Simulation summary

When SrRhPtSn$_2$ (P4/nmm, no. 129) is calculated with r2SCAN, the density of electronic states at ε$_F$ is 0.40 per eV per atom.